Computed values

According to DFT-r2SCAN, BeCaSi in P6̄m2, #187 has a unit-cell volume of 57.18 Å³, a number of formula units Z of 1 and a volume per atom of 19.06 Å³. At the PET-MAD-S 1.6 (machine-learned potential) level, Al₁₂NiCu in R3̄, #148 shows a conventional cell volume (hexagonal axes) of 623.7 Å³ and a number of atoms in the cell of 42. According to DFT-HSE06, TaRbAs₂ in I4̄2d, #122 has a unit-cell volume of 578.1 Å³ and a number of formula units Z of 4. According to DFT-PBEsol, RuTaO₄ in Cmmm, #65 (remark: doubtful) has a cell volume (12 atoms) of 132.8 Å³.